First-principles data

Formula & Space group & Theory & Remark & Result \\
\hline
Ba2Al2Te5 & Pbca & DFT (r2SCAN) & - & cell volume 2614 Å³; number of formula units Z 8 \\
Rb2SeI2Br4 & I4/m & r2SCAN+rVV10 & - & cell volume 628.2 Å³; number of formula units Z 2 \\
ScGaO3 (scandium gallium oxide) & #12 & SevenNet-l3i5 (machine-learned potential) & - & cell volume (Z = 4) 243.2 Å³ \\
scandium orthoarsenate & #88 & DFT (PBE) & - & cell volume (24 atoms) 255.6 Å³ \\
SrCu3O4 (strontium copper oxide) & #65 & r2SCAN+rVV10 & - & cell volume (Z = 2) 208.3 Å³ \\
InGaSc2N4 (indium gallium scandium nitride) & #160 & DFT (PBE) & - & cell volume (hexagonal axes, 24 atoms) 343.0 Å³; volume per atom 14.29 Å³ \\
K6B2AsP3 & #1 & DFT (PBEsol) & - & cell volume (Z = 1) 343.4 Å³ \\
CrTaC2 (chromium tantalum carbide) & #174 & r2SCAN+rVV10 & - & cell volume (Z = 3) 126.2 Å³ \\
Be3PdS4 (beryllium palladium sulfide) & #131 & hybrid DFT (HSE06) & - & cell volume 245.9 Å³; number of atoms in the cell 16 \\
Ga3Al2N2Sb3 & #160 & r2SCAN-L & - & cell volume (hexagonal axes, Z = 3) 649.2 Å³; volume per atom 21.64 Å³ \\
WV3S2Se6 & #156 & rev-vdW-DF2 & - & cell volume (Z = 1) 233.5 Å³; volume per atom 19.46 Å³ \\
MnPtGe & P-62m & DFT (r2SCAN) & - & cell volume 140.7 Å³; number of formula units Z 3; volume per atom 15.63 Å³ \\
TiMoN (titanium molybdenum nitride) & #109 & r2SCAN+D3(BJ) & - & cell volume (Z = 4) 141.4 Å³; volume per atom 11.79 Å³ \\
RuSiO5 & C2/m & r2SCAN+rVV10 & - & cell volume 763.3 Å³; number of atoms in the cell 56 \\
Ce2(CN2)3 & C2/m & r2SCAN+rVV10 & - & cell volume (22 atoms) 315.5 Å³; volume per atom 14.34 Å³ \\
Rb2LiNbO4 (rubidium lithium niobium oxide) & #36 & DFT (r2SCAN) & - & cell volume (Z = 4) 592.3 Å³ \\
Li2GeWO6 & R-3 & DFT (PBE) & - & cell volume (hexagonal axes, 30 atoms) 294.4 Å³ \\
IrGa2 intermetallic & #71 & r2SCAN-L & - & cell volume 87.09 Å³; number of atoms in the cell 6 \\
MnCu3Au2 intermetallic & #70 & DFT (r2SCAN) & - & cell volume 679.2 Å³; number of formula units Z 8 \\
Ga6AlSb7 (gallium aluminum antimonide) & #119 & DFT (PBEsol) & - & cell volume 801.5 Å³; number of formula units Z 2 \\
NaN3 & R-3m & DFT-LDA & - & cell volume (hexagonal axes) 159.6 Å³; number of atoms in the cell 12 \\
ZrV2 intermetallic & #191 & SevenNet-l3i5 (machine-learned potential) & doubtful: it relaxed to a cell whose proportions differ from the given one's by over 8% & cell volume (Z = 1) 52.11 Å³ \\
Nb5MoC6 (niobium molybdenum carbide) & #51 & DFT (r2SCAN) & - & cell volume 265.4 Å³; number of formula units Z 2 \\
CeZnGe & P63/mmc & DFT (PBEsol) & - & cell volume (Z = 2) 123.9 Å³; volume per atom 20.65 Å³ \\